Calculated properties

r²SCAN predicts that CSnV3 (Cmcm, no. 63) has a resistivity times mean free path along worst axis of 74.3 ×10⁻¹⁶ Ω m².
r²SCAN predicts that Y2Mg3Cu4 (C2/m) has a resistivity times mean free path along worst axis of 19.6 ×10⁻¹⁶ Ω m².